Calculated properties

Ag7Zn3 [C2/m, no. 12] | r²SCAN | energy above the convex hull 17 meV per atom | E_coh per atom 2.47 eV atom⁻¹ | total density of states (TDOS) at E_F 0.27 per eV per atom | bare Sommerfeld coefficient 6.3 mJ/(mol K²) | mass density 9.69 g/cm3
Ni12AlAs3 [P4/mmm, no. 123] | r²SCAN | energy above the convex hull 51 meV per atom | E_coh per atom 4.46 eV atom⁻¹ | total density of states (TDOS) at E_F 0.61 per eV per atom | bare Sommerfeld coefficient 23.0 mJ/(mol K²) | mass density 8.93 g/cm3
BaSrPtAg [F-43m, no. 216] | r²SCAN | energy above the convex hull 105 meV per atom | E_coh per atom 3.60 eV atom⁻¹ | total density of states (TDOS) at E_F 0.55 per eV per atom | bare Sommerfeld coefficient 5.20 mJ/(mol K²) | mass density 7.70 g/cm3 | formation energy with SOC -0.472 eV atom⁻¹
Sr3LaAl8 [P3m1, no. 156] | r²SCAN | energy above the convex hull 40 meV per atom | E_coh per atom 3.49 eV atom⁻¹ | total density of states (TDOS) at E_F 0.50 per eV per atom | bare Sommerfeld coefficient 14.0 mJ/(mol K²) | mass density 3.66 g/cm3
Sc2RhSn [P4/mmm, no. 123] | r²SCAN | energy above the convex hull 96 meV per atom | E_coh per atom 4.99 eV atom⁻¹ | total density of states (TDOS) at E_F 0.50 per eV per atom | bare Sommerfeld coefficient 4.72 mJ/(mol K²) | mass density 6.59 g/cm3 | formation energy with SOC -0.798 eV atom⁻¹
NbCr2Si6 [C222, no. 21] | r²SCAN | energy above the convex hull 87 meV per atom | E_coh per atom 4.87 eV atom⁻¹ | total density of states (TDOS) at E_F 0.14 per eV per atom | bare Sommerfeld coefficient 2.97 mJ/(mol K²) | mass density 5.30 g/cm3
MgTlP [R-3m, no. 166] | r2SCAN+rVV10 | energy above the convex hull 55 meV per atom | E_coh per atom 2.99 eV atom⁻¹ | total density of states (TDOS) at E_F 0.06 per eV per atom | bare Sommerfeld coefficient 0.42 mJ/(mol K²) | mass density 5.75 g/cm3 | formation energy with SOC -0.387 eV atom⁻¹
WNi3 [Pmmn, no. 59] | r²SCAN | energy above the convex hull 0.0 meV per atom | E_coh per atom 5.55 eV atom⁻¹ | total density of states (TDOS) at E_F 0.63 per eV per atom | bare Sommerfeld coefficient 5.96 mJ/(mol K²) | mass density 12.91 g/cm3 | formation energy with SOC -0.062 eV atom⁻¹